DFT results

r²SCAN+rVV10 gives Y$_{6}$AsTe$_{5}$ in C2/m, monoclinic a zz component of the As electric-field-gradient tensor in its principal axis system of 0.64 ×10²¹ V/m², an electric field gradient asymmetry η at the arsenic nucleus of 0.34, a magnitude of C$_{Q}$(As) of 4.80 MHz and a highest-frequency As NQR line of 2.44 MHz.
r²SCAN+rVV10 gives C$_{10}$H$_{16}$MgO$_{14}$ in P2/m, monoclinic a zz component of the Mg electric-field-gradient tensor in its principal axis system of 1.06 ×10²¹ V/m², an electric field gradient asymmetry η at the magnesium nucleus of 0.43, a magnitude of C$_{Q}$(Mg) of 5.11 MHz and a highest-frequency Mg NQR line of 1.48 MHz.
DFT (r2SCAN) predicts that Fe2GeSi in P4/mmm has a zz component of the Fe electric-field-gradient tensor in its principal axis system of 0.35 ×10²¹ V/m², an electric field gradient asymmetry η at the iron nucleus of 0.00, a zz component of the Ge electric-field-gradient tensor in its principal axis system of -0.24 ×10²¹ V/m², an electric field gradient asymmetry η at the germanium nucleus of 0.00, a magnitude of C$_{Q}$(Ge) of 1.12 MHz and a highest-frequency Ge NQR line of 0.187 MHz.
DFT (r2SCAN) predicts that La2CCl in R-3m has a zz component of the Cl electric-field-gradient tensor in its principal axis system of 1.65 ×10²¹ V/m², an electric field gradient asymmetry η at the chlorine nucleus of 0.00, a magnitude of C$_{Q}$(Cl) of 3.27 MHz and a highest-frequency Cl NQR line of 1.63 MHz.
DFT (r2SCAN) gives ScAu2Al4 in Pnma a zz component of the Sc electric-field-gradient tensor in its principal axis system of 2.55 ×10²¹ V/m², an electric field gradient asymmetry η at the scandium nucleus of 0.14, a magnitude of C$_{Q}$(Sc) of 13.6 MHz and a highest-frequency Sc NQR line of 2.90 MHz.
DFT (r2SCAN) predicts that PbCd2UO6 in R-3 has a zz component of the O electric-field-gradient tensor in its principal axis system of 2.56 ×10²¹ V/m², an electric field gradient asymmetry η at the oxygen nucleus of 0.75, a magnitude of C$_{Q}$(O) of 1.58 MHz and a highest-frequency O NQR line of 0.437 MHz.
r²SCAN+rVV10 predicts that Ba$_{6}$SeS$_{5}$ in C2/m, monoclinic has a zz component of the Se electric-field-gradient tensor in its principal axis system of -0.075 ×10²¹ V/m² and an electric field gradient asymmetry η at the selenium nucleus of 0.46.
r²SCAN+U predicts that TlCr(SO$_{4}$)$_{2}$ in P$\bar{3}$, trigonal has a zz component of the Tl electric-field-gradient tensor in its principal axis system of 6.30 ×10²¹ V/m², an electric field gradient asymmetry η at the thallium nucleus of 0.00, a zz component of the Cr electric-field-gradient tensor in its principal axis system of -0.81 ×10²¹ V/m², an electric field gradient asymmetry η at the chromium nucleus of 0.00, a magnitude of C$_{Q}$(Cr) of 2.95 MHz and a highest-frequency Cr NQR line of 1.48 MHz.
DFT (r2SCAN) predicts that Y2MnAg in P4/mmm has a zz component of the Y electric-field-gradient tensor in its principal axis system of -0.26 ×10²¹ V/m², an electric field gradient asymmetry η at the yttrium nucleus of 0.00, a zz component of the Mn electric-field-gradient tensor in its principal axis system of 1.78 ×10²¹ V/m², an electric field gradient asymmetry η at the manganese nucleus of 0.00, a magnitude of C$_{Q}$(Mn) of 14.2 MHz and a highest-frequency Mn NQR line of 4.26 MHz.
DFT (r2SCAN) predicts that Li$_{5}$AgCl$_{6}$ in C2/m, monoclinic has a zz component of the Ag electric-field-gradient tensor in its principal axis system of 1.07 ×10²¹ V/m² and an electric field gradient asymmetry η at the silver nucleus of 0.47.
DFT (r2SCAN) predicts that BaPdAu in P$\bar{6}$m2, hexagonal has a zz component of the Ba electric-field-gradient tensor in its principal axis system of -5.67 ×10²¹ V/m², an electric field gradient asymmetry η at the barium nucleus of 0.00, a magnitude of C$_{Q}$(Ba) of 32.4 MHz, a highest-frequency Ba NQR line of 16.2 MHz, a zz component of the Pd electric-field-gradient tensor in its principal axis system of 7.96 ×10²¹ V/m² and an electric field gradient asymmetry η at the palladium nucleus of 0.00.
r²SCAN+rVV10 gives C$_{11}$H$_{10}$AuCl$_{4}$N in P$\bar{1}$, triclinic a zz component of the N electric-field-gradient tensor in its principal axis system of 1.51 ×10²¹ V/m², an electric field gradient asymmetry η at the nitrogen nucleus of 0.85, a magnitude of C$_{Q}$(N) of 0.745 MHz and a highest-frequency N NQR line of 0.717 MHz.
r²SCAN+rVV10 gives N3H13S2O8 in C2/c a zz component of the S electric-field-gradient tensor in its principal axis system of 2.59 ×10²¹ V/m², an electric field gradient asymmetry η at the sulfur nucleus of 0.25, a magnitude of C$_{Q}$(S) of 4.34 MHz and a highest-frequency S NQR line of 2.19 MHz.
DFT (r2SCAN) predicts that LaIr$_{2}$Al$_{3}$ in Cmcm, orthorhombic has a zz component of the La electric-field-gradient tensor in its principal axis system of -13.0 ×10²¹ V/m², an electric field gradient asymmetry η at the lanthanum nucleus of 0.32, a magnitude of C$_{Q}$(La) of 64.6 MHz and a highest-frequency La NQR line of 13.7 MHz.
DFT (r2SCAN) gives Lu(CH3ON)2(HCO2)3 in C2 a zz component of the N electric-field-gradient tensor in its principal axis system of -5.30 ×10²¹ V/m², an electric field gradient asymmetry η at the nitrogen nucleus of 0.26, a magnitude of C$_{Q}$(N) of 2.62 MHz, a highest-frequency N NQR line of 2.13 MHz, a zz component of the Lu electric-field-gradient tensor in its principal axis system of 4.41 ×10²¹ V/m² and an electric field gradient asymmetry η at the lutetium nucleus of 0.90.
DFT (r2SCAN) predicts that Y$_{6}$RuGa$_{2}$ in P$\bar{6}$2m, hexagonal has a zz component of the Ru electric-field-gradient tensor in its principal axis system of 4.52 ×10²¹ V/m², an electric field gradient asymmetry η at the ruthenium nucleus of 0.00, a magnitude of C$_{Q}$(Ru) of 50.3 MHz, a highest-frequency Ru NQR line of 15.1 MHz, a zz component of the Ga electric-field-gradient tensor in its principal axis system of 2.03 ×10²¹ V/m² and an electric field gradient asymmetry η at the gallium nucleus of 0.00.